First-principles data

- LaMg11Rh (C2/m): r2SCAN reflection dip wavelength λ_dip 460 nm, reflectance at the dip 62 %
- Li2FeBr5 (Cm): r2SCAN (remark: doubtful) harmonic average of the effective mass of holes over crystal directions 1.437 m0
- C32H28F6N8O4Zn (P-1): r2SCAN+rVV10 formation energy relative to the convex hull 280 meV per atom, cohesive energy per atom 4.99 eV atom⁻¹, mass density 1.67 g/cm³
- C11H6Cl2FN (P-1): r2SCAN+rVV10 carbon 2p occupation number per atom 2.7, C 2p-band center vs. VBM (occupied states) -4.98 eV, hydrogen 1s occupation number per atom 0.7, H 1s-band center vs. VBM (occupied states) -5.87 eV, nitrogen 2p occupation number per atom 3.6, N 2p-band center vs. VBM (occupied states) -3.81 eV
- CaCo2O4 (I41/a): HSE06, on the structure from r2SCAN+U, of the electrons alone, at long wavelengths refractive index (RI) 2.359, birefringence 0.436
- HgMg3TeSe3 (Amm2): r2SCAN+SOC (remark: doubtful: it includes the strain energy of another functional's geometry) ΔEf -1.1 eV atom⁻¹
- RuNi (P3m1): PBEsol phonon-induced electrical resistivity parallel to the basal plane at 300 K 16.51 uOhm cm, c-axis electron-phonon resistivity at 300 K 30.83 uOhm cm, λe-ph 0.534, conduction-electron mean free path at 300 K 3.256 nm
- Ta2CrTiMn2 (C2/m), cell parameters taken from Ta2CrMn2Co: r2SCAN frequency of the lowest Γ-point optical mode (negative values denote imaginary frequencies) 162.3 cm-1
- CaY2SnC (P4/mmm): rSCAN V/N 24 Å^3/atom
- BaSm2PtO5 (P4/mbm), interstitial O: HSE06 (remark: further charges may be stable; 4f levels left out) acceptor ionization energy (0/-) 1.38 eV, trap depth Ec − Et (0/-) 2.52 eV, trap level Et − Ev (-/2-) 2.53 eV, trap depth Ec − Et (-/2-) 1.37 eV
- Al (110) (Fm-3m) grown on Sr3As4 (010) (Fdd2): r2SCAN+rVV10 d_min (film–substrate) 2.46 angstrom, interface dipole barrier 1.20 eV
- Bi2SiO5 (Cmc21): r2SCAN+rVV10 calculated smallest valence-to-conduction band separation at the same k-point 3.27 eV